First-principles data

Calculations on Cl10 Rb1 Re3 (C2/m) with r²SCAN+rVV10 yield a conventional cell volume of 1409 Å³ and a number of formula units Z of 4. Calculations on Cl4 Zr1 (Pca21) with r²SCAN+rVV10 yield a unit-cell volume of 542.4 Å³ and a number of atoms in the cell of 20. Calculations on As5 Bi1 Si4 (P-3m1) with r²SCAN yield a volume of the conventional unit cell (20 atoms) of 515.2 Å³ and a volume per atom of 25.76 Å³. With LDA, we obtain for C15 Pt2La (Fd-3m) a unit-cell volume (Z = 8) of 455.2 Å³. With HSE06, we obtain for Sr2Al3Ga5S14 (P1) a volume of the unit cell of 591.4 Å³ and a number of formula units Z of 1. With PET-OMAD-S (machine-learned potential), we obtain for Hf3 Mg1 N1 (Cmcm) a unit cell volume (Z = 4) of 349.0 Å³ and a volume per atom of 17.45 Å³. With PBEsol, we obtain for Al1 As1 Ga2 P2 (Imm2) a unit-cell volume (12 atoms) of 252.2 Å³. With MACE-MPA-0+D3(BJ) (machine-learned potential), we obtain for Na1 O3 Ta1 (R-3) a cell volume (hexagonal axes, Z = 6) of 388.9 Å³. Calculations on Ca1 Ga3 Ru2 (P6/mmm) with HSE06 yield a unit cell volume of 105.3 Å³ and a number of atoms in the cell of 6. Calculations on Ca2 Cu2 Ga1 (Immm) with MACE-MPA-0 (machine-learned potential) yield a unit cell volume of 213.1 Å³ and a number of formula units Z of 2. Calculations on Cu4 O8 Sb1 V3 (C2/m) with PBE+U yield a unit cell volume (Z = 2) of 414.7 Å³. Calculations on Ge4 Ni4 Ti3 (Immm) with PBEsol yield a unit cell volume of 297.4 Å³ and a number of formula units Z of 2. With PBE, we obtain for NiW2 (Fm-3m) a unit cell volume of 192.4 Å³, a number of formula units Z of 4 and a volume per atom of 16.03 Å³. With LDA, we obtain for Au2 Ba1 Ga1 Mg1 (I-4m2) a volume of the conventional unit cell of 225.3 Å³, a number of atoms in the cell of 10 and a volume per atom of 22.53 Å³. Calculations on As3 Be4 Na1 (P4/mmm) with PBEsol yield a volume of the unit cell (8 atoms) of 129.2 Å³. With SevenNet-0 (machine-learned potential), we obtain for Co1 Si1 Ti1 (P4/nmm) (remark: doubtful: it relaxed to a cell whose proportions differ from the given one's by over 8%) a unit cell volume (Z = 2) of 79.37 Å³.